Formula & Symmetry & Functional & Remark & ΔH$_{mix}$ from the P63/mmc end members Mg and Li [meV per atom] \\
\hline
Li$_7$Mg & #187 & revPBE & doubtful: it includes the strain energy of another functional's geometry & -14.54 \\